r²SCAN with independent particles and HSE06's gap, at 589 nm predicts that Ga2TeS in P3m1 has a double refraction at 589 nm (if that is longer than the direct-gap wavelength) of 0.114 and an index of refraction at λ = 589 nm (if hν is below the direct bandgap) of 3.08.